{"formula": "trigonal NbGa₃Sr₃Si₂O₁₄", "sg": "P321", "xc": "G0W0 from r2SCAN, with spin-orbit coupling where it matters, at 300 K", "p-type DOS effective mass md* at the G₀W₀ level [m_e]": 8.66}